Computed values

| Compound | Space group | Functional | Result | measured |
|---|---|---|---|---|
| HfTaTe | P4/nmm | PBE | crystal density 11.16 g/cm^3; signed distance to the hull of all other phases (positive above) 20 meV per atom; cohesive energy 6.09 eV atom⁻¹; total DOS at the Fermi energy 0.62 per eV per atom | - |
| Mn$_{5}$Co$_{7}$B$_{6}$ | Pmm2 | r²SCAN | crystal density 7.53 g/cm^3; signed distance to the hull of all other phases (positive above) 20 meV per atom; cohesive energy 5.12 eV atom⁻¹; total DOS at the Fermi energy 0.40 per eV per atom | - |
| V$_{2}$SF$_{2}$ | R3m | r²SCAN | crystal density 4.17 g/cm^3; signed distance to the hull of all other phases (positive above) 172 meV per atom; cohesive energy 4.99 eV atom⁻¹ | - |
| rock-salt thallium iodide | - | PBEsol | crystal density 6.782 g/cm^3; average nearest-neighbor distance 3.436 Å; cell length a 6.871 Å; mean I-site bond distance (CN = 6) 3.436 Å | TlI (Cmcm): density 7.09 g/cm³ (specific gravity) |